DFT results

## Fe4 Na5 O9 (space group C2/m)
r2SCAN+U results
unit cell volume: 390.6 Å³
number of atoms in the cell: 36

## Ru1 Si1 Zr1 (space group P21/m)
HSE06 results
cell volume V: 287.0 Å³
number of formula units Z: 6